DFT results

We ran HSE on Ag1 Au1 Pd2 Sn2 (space group #156) and found that its unit-cell volume (6 atoms) is 108.0 Å³.

We ran r²SCAN on Pb4 Se3 Te1 (space group #166) and found that its unit-cell volume (hexagonal axes) is 737.9 Å³ and its number of formula units Z is 3.

We ran LC-ωPBE on F6 Li2 Mo1 Na1 (space group #148) and found that its unit-cell volume (hexagonal axes) is 367.9 Å³ and its number of atoms in the cell is 30.

We ran PET-MAD-S 1.6 (machine-learned potential) on Ca4 S5 Sr1 (space group #12) and found that its unit-cell volume is 482.0 Å³ and its number of atoms in the cell is 20.

We ran r²SCAN on Ca2 Pd3 Sn4 (space group #64) and found that its unit-cell volume is 788.4 Å³ and its number of formula units Z is 4.

We ran MACE-MPA-0 (machine-learned potential) on Au2 Cu1 Ge3 (space group #164) and found that its unit-cell volume (12 atoms) is 226.3 Å³.

We ran r²SCAN on In1 Na1 Te2 (space group #140) and found that its unit-cell volume is 508.2 Å³ and its number of formula units Z is 4.

We ran CHGNet 0.3.0 (machine-learned potential) on 6H-ZnS (space group #186) and found that its unit-cell volume is 242.8 Å³ and its number of atoms in the cell is 12.

We ran GGA-PBEsol on Cu4 Li1 Ti1 (space group #216) and found that its unit-cell volume (Z = 4) is 308.5 Å³.

When C2 Ga2 Mn3 V1 (space group #156) is calculated with HSE, the unit-cell volume (8 atoms) is 96.01 Å³.

We ran r²SCAN on beta-pyrochlore CsW2O6 and found that its unit-cell volume (72 atoms) is 1104 Å³.

We ran GGA-PBEsol on Br1 F2 Rb1 (space group #194) and found that its unit-cell volume (8 atoms) is 214.9 Å³.